First-principles data

Within r2SCAN+rVV10, rhombohedral Ba2CuAg [R3m] is found to have an average Bader volume of Ba of 47.6 Å3, an average Bader volume of Cu of 25.5 Å3 and an average Bader volume of Ag of 30.9 Å3. CoIrPt [I4mm] was studied in r2SCAN, where its average Bader volume of Co equals 9.6 Å3, its average Bader volume of Ir equals 15.3 Å3 and its average Bader volume of Pt equals 15.8 Å3. tetragonal Rb2KPaF8 [I-4m2] was studied in r2SCAN, where its average Bader volume of Rb equals 24.9 Å3, its average Bader volume of K equals 19.8 Å3, its average Bader volume of Pa equals 14.9 Å3 and its average Bader volume of F equals 15.9 Å3. Sr2BeGe2O7 [P-421m] was studied in r2SCAN, where its average Bader volume of Sr equals 16.8 Å3, its average Bader volume of Be equals 1.4 Å3, its average Bader volume of Ge equals 8.1 Å3 and its average Bader volume of O equals 15.6 Å3. orthorhombic Ti5Rh6Au [Immm] was studied in r2SCAN, where its average Bader volume of Ti equals 9.3 Å3, its average Bader volume of Rh equals 18.7 Å3 and its average Bader volume of Au equals 19.2 Å3. orthorhombic NpIBr3 [Pmma] was studied in r2SCAN+rVV10, where its average Bader volume of Np equals 20.2 Å3, its average Bader volume of I equals 50.2 Å3 and its average Bader volume of Br equals 37.8 Å3. orthorhombic K2AuP [Cmcm] was studied in r2SCAN+rVV10, where its average Bader volume of K equals 21.8 Å3, its average Bader volume of Au equals 31.1 Å3 and its average Bader volume of P equals 34.1 Å3. orthorhombic ordered Ta1.5Nb1.5Rh [Pmm2] was studied in r2SCAN, where its average Bader volume of Ta equals 16.1 Å3, its average Bader volume of Nb equals 15.2 Å3 and its average Bader volume of Rh equals 21.0 Å3. Within r2SCAN+rVV10, monoclinic Si(NH3)2F4 [P21/c] is found to have an average Bader volume of Si of 2.5 Å3, an average Bader volume of N of 14.8 Å3, an average Bader volume of H of 2.9 Å3 and an average Bader volume of F of 15.0 Å3. Within r2SCAN+U, trigonal SrMnCr2O8 [P-3m1] is found to have an average Bader volume of Sr of 17.2 Å3, an average Bader volume of Mn of 9.5 Å3, an average Bader volume of Cr of 7.2 Å3 and an average Bader volume of O of 16.5 Å3. Within r2SCAN, Mg2NbCo5B2 [P4/mbm] is found to have an average Bader volume of Mg of 5.0 Å3, an average Bader volume of Nb of 13.8 Å3, an average Bader volume of Co of 14.0 Å3 and an average Bader volume of B of 8.8 Å3. Within r2SCAN, Bi4Ti3O12 [Cc] is found to have an average Bader volume of Bi of 17.6 Å3, an average Bader volume of Ti of 7.1 Å3 and an average Bader volume of O of 12.7 Å3. Within r2SCAN+rVV10, rhombohedral Y8GaGe3Te4 [R-3m] is found to have an average Bader volume of Y of 16.8 Å3, an average Bader volume of Ga of 35.1 Å3, an average Bader volume of Ge of 35.8 Å3 and an average Bader volume of Te of 40.4 Å3. Within r2SCAN+U, monoclinic RbNpCl5 [C2/c] is found to have an average Bader volume of Rb of 29.2 Å3, an average Bader volume of Np of 18.6 Å3 and an average Bader volume of Cl of 35.7 Å3. cubic ordered YTe0.25Se0.75 [Pm-3m] was studied in r2SCAN+rVV10, where its average Bader volume of Y equals 16.5 Å3, its average Bader volume of Te equals 37.0 Å3 and its average Bader volume of Se equals 32.5 Å3. Within r2SCAN, orthorhombic Rh3Pt4 [Immm] is found to have an average Bader volume of Rh of 13.5 Å3 and an average Bader volume of Pt of 15.6 Å3. La2Pt4Sn3Ge [P-4m2] was studied in r2SCAN, where its average Bader volume of La equals 22.6 Å3, its average Bader volume of Pt equals 24.9 Å3, its average Bader volume of Sn equals 19.3 Å3 and its average Bader volume of Ge equals 17.5 Å3. Within r2SCAN, monoclinic Ca2Al [C2/m] is found to have an average Bader volume of Ca of 28.4 Å3 and an average Bader volume of Al of 46.8 Å3. Within r2SCAN, cubic SrYMg4 [F-43m] is found to have an average Bader volume of Sr of 22.7 Å3, an average Bader volume of Y of 27.3 Å3 and an average Bader volume of Mg of 30.0 Å3. cubic MgZrRhZn [F-43m] was studied in r2SCAN, where its average Bader volume of Mg equals 5.6 Å3, its average Bader volume of Zr equals 14.6 Å3, its average Bader volume of Rh equals 27.3 Å3 and its average Bader volume of Zn equals 19.8 Å3. Within r2SCAN, tetragonal PdCuGa2 [P4/mmm] is found to have an average Bader volume of Pd of 16.8 Å3, an average Bader volume of Cu of 12.8 Å3 and an average Bader volume of Ga of 13.1 Å3. Within r2SCAN, tetragonal ScCoIr2B [P4/mmm] is found to have an average Bader volume of Sc of 9.7 Å3, an average Bader volume of Co of 11.9 Å3, an average Bader volume of Ir of 19.4 Å3 and an average Bader volume of B of 6.1 Å3. tetragonal ordered CaPt2Ga0.5Al1.5 [P-4m2] was studied in r2SCAN, where its average Bader volume of Ca equals 13.5 Å3, its average Bader volume of Pt equals 30.9 Å3, its average Bader volume of Ga equals 14.9 Å3 and its average Bader volume of Al equals 7.1 Å3. orthorhombic MgZr5Co6 [Immm] was studied in r2SCAN, where its average Bader volume of Mg equals 5.7 Å3, its average Bader volume of Zr equals 14.2 Å3 and its average Bader volume of Co equals 19.3 Å3. Within r2SCAN, Mg3Rh4Sb [R-3m] is found to have an average Bader volume of Mg of 5.2 Å3, an average Bader volume of Rh of 22.1 Å3 and an average Bader volume of Sb of 17.1 Å3. Within r2SCAN, hexagonal Hf2Co3Ga [P63/mmc] is found to have an average Bader volume of Hf of 14.0 Å3, an average Bader volume of Co of 14.1 Å3 and an average Bader volume of Ga of 15.4 Å3. triclinic C30H28N4 [P-1] was studied in r2SCAN+rVV10, where its average Bader volume of C equals 9.7 Å3, its average Bader volume of H equals 6.8 Å3 and its average Bader volume of N equals 16.6 Å3. Within r2SCAN, monoclinic Mg4MnSe5 [C2/m] is found to have an average Bader volume of Mg of 6.1 Å3, an average Bader volume of Mn of 12.5 Å3 and an average Bader volume of Se of 33.5 Å3. monoclinic K2PbTh2Te6 [C2/m] was studied in r2SCAN+rVV10, where its average Bader volume of K equals 22.9 Å3, its average Bader volume of Pb equals 28.0 Å3, its average Bader volume of Th equals 24.1 Å3 and its average Bader volume of Te equals 51.9 Å3. Within r2SCAN, SrGeIrO5 [C2/c] is found to have an average Bader volume of Sr of 16.0 Å3, an average Bader volume of Ge of 7.9 Å3, an average Bader volume of Ir of 12.5 Å3 and an average Bader volume of O of 13.2 Å3. Na2SrCdAs2 [Pmc21] was studied in r2SCAN+rVV10, where its average Bader volume of Na equals 10.5 Å3, its average Bader volume of Sr equals 19.7 Å3, its average Bader volume of Cd equals 23.9 Å3 and its average Bader volume of As equals 41.6 Å3. Within r2SCAN+rVV10, tetragonal C5H4CuO4 [P41212] is found to have an average Bader volume of Cu of 11.3 Å3, an average Bader volume of H of 5.4 Å3, an average Bader volume of C of 7.6 Å3 and an average Bader volume of O of 14.7 Å3.